DFT results

With r²SCAN, we obtain for La₃Au₃Al₅Ga (#8) an average distance from Ga to its 10 nearest neighbors of 2.977 angstrom and an average distance from Al to its 10 nearest neighbors of 2.964 angstrom.